crystal & symmetry & system & theory & remark & result \\
\hline
ScAlTeO6 & P-31c & Zr on Sc's site & r²SCAN with HSE06 band edges & - & number of unpaired electrons in the +1 charge state 0.00; number of unpaired electrons in the 0 charge state 1; number of unpaired electrons in the -1 charge state 0.00 \\
SrY$_{2}$O$_{4}$ & #63 & antisite Sr on the Y sublattice (SrY) & r²SCAN with HSE06 band edges & further charges may be stable & number of unpaired electrons in the 0 charge state 1; number of unpaired electrons in the -1 charge state 0.00 \\
rhombohedral perovskite LaAlO$_{3}$ & - & La vacancy (VLa) & r²SCAN with HSE06 band edges & - & number of unpaired electrons in the -2 charge state 1; number of unpaired electrons in the -3 charge state 0.00 \\
Sr$_{2}$ZnO$_{3}$ & #62 & Sr vacancy (VSr), site 4c at 0.22 0.25 0.95 & r²SCAN with HSE06 band edges & - & number of unpaired electrons in the +2 charge state 0.00; number of unpaired electrons in the +1 charge state 1; number of unpaired electrons in the 0 charge state 0.00; number of unpaired electrons in the -1 charge state 1; number of unpaired electrons in the -2 charge state 0.00 \\
Mg$_{3}$TeO$_{6}$ & #148 & Te vacancy (VTe), site 3b at 0 0 0.5 & r²SCAN with HSE06 band edges & - & number of unpaired electrons in the -3 charge state 1; number of unpaired electrons in the -4 charge state 2; number of unpaired electrons in the -5 charge state 1 \\
Ba$_{2}$SrWO$_{6}$ & #148 & antisite W on the Sr sublattice (WSr) & r²SCAN with HSE06 band edges & further charges may be stable & number of unpaired electrons in the +5 charge state 1; number of unpaired electrons in the +4 charge state 0.00; number of unpaired electrons in the +3 charge state 1 \\
Ba$_{3}$Al$_{2}$F$_{12}$ & #58 & S-on-F substitution (SF), site 4g at 0.04 0.86 0 & r²SCAN with HSE06 band edges & further charges may be stable & number of unpaired electrons in the +3 charge state 0.00; number of unpaired electrons in the +2 charge state 1; number of unpaired electrons in the +1 charge state 0.00; number of unpaired electrons in the 0 charge state 1; number of unpaired electrons in the -1 charge state 0.00 \\
BaPd(PO4)2 & C2/m & Ba on Pd's site & r²SCAN with HSE06 band edges & further charges may be stable & number of unpaired electrons in the 0 charge state 0.00; number of unpaired electrons in the -1 charge state 1; number of unpaired electrons in the -2 charge state 0.00 \\